Simulation summary

Crystal & Space group & Theory & Result \\
\hline
Mg$_2$AlNbO$_6$ & R3, #146 & r²SCAN & cell volume V (hexagonal axes) 301.8 Å³; number of atoms in the cell 30 \\
CuZnHgBS$_4$ & I$\bar{4}$, #82 & PET-OMAD-S (machine-learned potential) & unit-cell volume 278.5 Å³; number of atoms in the cell 16 \\
LaMnHfO$_5$ & C2, #5 & r2SCAN+U & unit cell volume 1928 Å³; number of formula units Z 20 \\
BaYPd$_2$Ga$_2$ & P$\bar{3}$m1, #164 & r²SCAN & cell volume V 141.1 Å³; number of atoms in the cell 6 \\
Y$_3$O$_3$S & R$\bar{3}$, #148 & r²SCAN & unit cell volume (hexagonal axes, 42 atoms) 727.4 Å³ \\
Pt$_5$Ga$_3$ & Pbam, #55 & GGA-PBEsol & cell volume V 234.8 Å³; number of formula units Z 2; volume per atom 14.68 Å³ \\
chalcopyrite MgSiAs$_2$ & - & PBEsol+D3(BJ) & unit cell volume 362.7 Å³; number of formula units Z 4; volume per atom 22.67 Å³ \\
ZrTiN$_2$ & P4/mmm, #123 & MACE-MPA-0 (machine-learned potential) & conventional cell volume 44.51 Å³; number of formula units Z 1 \\
LaZnSiSb & P$\bar{4}$m2, #115 & r2SCAN+rVV10 & unit cell volume (Z = 4) 378.7 Å³ \\
Heusler LiRhGa$_2$ & - & LDA & unit cell volume (16 atoms) 210.6 Å³ \\
Hf$_2$TaNbGe$_2$ & P$\bar{4}$m2, #115 & PET-MAD-S 1.6 (machine-learned potential) & unit-cell volume 109.5 Å³; number of formula units Z 1; volume per atom 18.25 Å³ \\
Ti3NbC4 & P-43m & GFN1-xTB (tight binding) & volume of the conventional unit cell (Z = 1) 95.89 Å³ \\
EuIrP & P2$_1$3, #198 & r²SCAN & cell volume V 244.3 Å³; number of atoms in the cell 12 \\
Ta$_4$FeRh & P4/mcc, #124 & r²SCAN & unit-cell volume 194.7 Å³; number of formula units Z 2 \\
Cs$_2$AgAuCl$_5$F & Fmm2, #42 & r²SCAN & cell volume 1129 Å³; number of formula units Z 4 \\
HfTiN$_2$ & P$\bar{6}$m2, #187 & GGA-PBEsol & unit cell volume 41.45 Å³; number of atoms in the cell 4 \\
HfW$_2$C$_3$ & P$\bar{3}$m1, #164 & LAK & conventional cell volume (Z = 1) 66.47 Å³ \\
Pb$_3$MgS$_4$ & R$\bar{3}$m, #166 & PET-MAD-S 1.6 (machine-learned potential) & unit cell volume (hexagonal axes, 24 atoms) 585.9 Å³ \\
BaCa$_2$P$_2$ & P$\bar{3}$m1, #164 & r²SCAN & cell volume V 154.8 Å³; number of atoms in the cell 5; volume per atom 30.96 Å³ \\
Mg$_6$AuGa$_2$ & Immm, #71 & r²SCAN & unit cell volume (18 atoms) 399.1 Å³; volume per atom 22.17 Å³ \\
AlAsO$_4$ & Cmmm, #65 & LDA & unit cell volume 106.4 Å³; number of formula units Z 2 \\
PbMnCl$_4$ & I4$_1$/amd, #141 & r2SCAN+U+rVV10 & volume of the unit cell 710.9 Å³; number of formula units Z 4 \\
stannite-type Cu$_2$ZnSiTe$_4$ & - & HSE & unit cell volume 430.7 Å³; number of atoms in the cell 16 \\
Ge$_3$Si & I$\bar{4}$2d, #122 & r2SCAN+D3(BJ) & unit-cell volume (16 atoms) 348.4 Å³ \\